Simulation summary

Compound & Space group & System & Functional & Remark & Result \\
\hline
Cu1 Pt2 Si4 & R$\bar{3}$m, #166 & - & r2SCAN & - & mean atomic volume 15 Å^3/atom \\
Ba2 O3 Sr1 & Immm, #71 & Ba vacancy ($\mathrm{V_{Ba}}$) & HSE06 & further charges may be stable & (0/2−) CTL above the VBM 0.50 eV; (0/2−) CTL below the CBM 3.05 eV \\
Hf$_{0.9}$Al$_{0.1}$O$_{1.95}$ in contact with GaN & - & - & r2SCAN with hybrid band edges & a learned potential made the glass & hole tunneling barrier 1.05 eV \\
Li2CuNiF6 & P21/c & - & HSE06 & - & calculated minimum direct energy gap 4.56 eV \\
Al1 Sc2 Zn1 & Pmma, #51 & - & PBEsol & - & density of states N(E) averaged over approximately E$_F$ ± 0.2 eV 0.689 states/eV per atom; Hill-averaged shear modulus G$_H$ 45.01 GPa; E$_{VRH}$ 114.3 GPa; VRH Poisson's ratio 0.270; polycrystalline longitudinal sound velocity 5.890 km/s; polycrystalline transverse sound velocity 3.307 km/s \\
Ca5Al2P6 & Pbam & Se on P's site, site 4h at 0.16 0.1 0.5, in the growth that favours it most & r2SCAN with HSE06 band edges & - & E$_f$(q = +1, E$_F$ = E$_{VBM}$) 0.43 eV; E$_f$(q = -1, E$_F$ = E$_{VBM}$) 2.12 eV \\
CaLaTe2 & R-3m & - & r2SCAN+rVV10 & - & d$_{NN}$(Ca–Te) 3.15 angstrom; d$_{NN}$(La–Te) 3.25 angstrom \\
C$_9$H$_7$ClN$_2$O$_2$ & P$\bar{1}$, #2 & - & r2SCAN+rVV10 & - & heat of formation 0.0 eV atom⁻¹ \\